1. ordered BaCuAs0.5P0.5 [P-6m2]: DFT (r2SCAN) (remark: metallic, and in good metals electrons carry most of the heat) bulk-to-shear modulus ratio 1.60, longitudinal sound velocity v_L 4.37 km s⁻¹, transverse sound velocity 2.55 km s⁻¹, mean sound velocity v_m 2.83 km s⁻¹, Debye characteristic temperature 291 K, κ_min 0.63 W/m-K
2. Cd6 Li1 Sc5 [Immm]: DFT (r2SCAN) product λ⟨ω²⟩ of EPC constant and mean square phonon frequency in r2SCAN, with any SOC correction 93 meV², α²F-weighted log-average phonon energy from r2SCAN, including any correction for SOC 11.7 meV
3. Br7 Cs2 In1 Sn2 [I4/mmm]: r2SCAN+rVV10 splitting of the top two valence bands 0.27 eV
4. hexagonal perovskite Ba5Ta4O15, vanadium dopant on a Ta site, direct coordinates 0 0 0.31, Wyckoff symbol 2c: r2SCAN with HSE06 band edges emission linewidth at 300 K for electron capture by the +3 charge state 0.76 eV